DFT results

PET-OMat-S (machine-learned potential) predicts that Mg2HfZrRh2Ga2 in P-4m2, No. 115 has a volume of the unit cell (8 atoms) of 137.5 Å³.

PBE+U gives NaSbMn2O6 in P4mm a unit-cell volume of 118.3 Å³ and a number of formula units Z of 1.

r²SCAN predicts that Cs2Au in Fm-3m has a unit cell volume (Z = 4) of 641.2 Å³.

r²SCAN gives Ba2ZnIrO6 in R-3m, No. 166 a volume of the conventional unit cell (hexagonal axes) of 828.6 Å³ and a number of atoms in the cell of 60.

LDA gives B1 zinc monoselenide a cell volume V (8 atoms) of 141.3 Å³ and a volume per atom of 17.67 Å³.

r²SCAN+U predicts that MnB2O4 in Ama2 has a unit cell volume (Z = 4) of 236.6 Å³.

PET-MAD (a learned potential that was trained on r²SCAN), at its own relaxed structure and not DFT's predicts that hexagonal P4O10 in R3c has a unit cell volume (hexagonal axes) of 1278 Å³ and a number of atoms in the cell of 84.

GGA-PBEsol predicts that CuAl2AsS2 in I-4m2 has a unit-cell volume of 235.3 Å³, a number of atoms in the cell of 12 and a volume per atom of 19.61 Å³.

r²SCAN predicts that UHf2N4 in Cmcm, No. 63 has a cell volume V (Z = 4) of 353.1 Å³.

HSE06+D3(BJ) predicts that HfZrTiS6 in P312 has a cell volume (9 atoms) of 181.8 Å³.

HSE gives MnCo2Sn in P4/mmm, No. 123 (remark: doubtful) a unit-cell volume (4 atoms) of 58.39 Å³.

PET-OMAD-S (machine-learned potential) gives ScAlGaN3 in P3m1, No. 156 a volume of the unit cell (Z = 1) of 57.78 Å³.

r²SCAN+rVV10 predicts that Ga3Al2O6(AsO4) in R-3, No. 148 has a volume of the unit cell (hexagonal axes) of 954.2 Å³, a number of atoms in the cell of 96 and a volume per atom of 9.940 Å³.

r²SCAN gives YSn in Cmcm, No. 63 a volume of the unit cell of 220.3 Å³ and a number of formula units Z of 4.

MACE-MPA-0 (machine-learned potential) gives CdZnSSe in Pmm2, No. 25 a unit cell volume (4 atoms) of 99.37 Å³.

vdW-DF gives NaAuSe2 in C2/m, No. 12 (remark: doubtful: it relaxed to a cell whose proportions differ from the given one's by over 8%) a unit cell volume of 229.1 Å³ and a number of atoms in the cell of 8.

LDA predicts that indium(II) telluride (InTe) in P63/mmc, No. 194 has a volume of the unit cell of 268.6 Å³ and a number of formula units Z of 4.

r²SCAN gives Cs3Mg3Br7Cl2 in C2/m, No. 12 a volume of the conventional unit cell (Z = 2) of 951.3 Å³.

r²SCANh predicts that CuBeO2 in P42/mmc, No. 131 has a volume of the conventional unit cell (8 atoms) of 69.04 Å³ and a volume per atom of 8.630 Å³.

r²SCAN gives V2CSi in R-3m, No. 166 a unit cell volume (hexagonal axes) of 137.1 Å³ and a number of formula units Z of 3.

GGA-PBEsol gives HgF2 in Pnma a volume of the unit cell of 156.3 Å³ and a number of formula units Z of 4.

r²SCAN+rVV10 gives TcCCl7 in P-1, No. 2 a unit cell volume of 427.5 Å³ and a number of atoms in the cell of 18.

r²SCAN predicts that Nb2VCN2 in Amm2 has a unit cell volume of 124.0 Å³, a number of atoms in the cell of 12 and a volume per atom of 10.33 Å³.

r²SCAN gives FeSn3Se in Pm-3m, No. 221 a volume of the unit cell (Z = 1) of 116.5 Å³.

HISS gives NaBZrO4 in I-4, No. 82 a volume of the conventional unit cell (Z = 2) of 191.5 Å³ and a volume per atom of 13.68 Å³.

r²SCAN gives BiAuP2S6 in R3, No. 146 a unit cell volume (hexagonal axes) of 724.2 Å³, a number of atoms in the cell of 30 and a volume per atom of 24.14 Å³.

r²SCAN+U predicts that Ca2VO3 in Immm has a conventional cell volume (12 atoms) of 148.2 Å³.

GGA-PBE predicts that Co3Fe in Pm-3m has a cell volume (Z = 1) of 44.84 Å³.

r²SCAN predicts that BaLaAu4 in I-4m2, No. 119 has a unit-cell volume of 323.6 Å³ and a number of atoms in the cell of 12.

r²SCAN predicts that Ca2La2Y3 in Cmmm, No. 65 has a unit cell volume (Z = 2) of 513.1 Å³.

r²SCAN gives Mo4Ru3Ni3 in P3m1 a cell volume V (10 atoms) of 137.2 Å³.

r²SCAN+D3(BJ) gives LiPO2 in P3m1, No. 156 a unit cell volume (Z = 1) of 47.08 Å³ and a volume per atom of 11.77 Å³.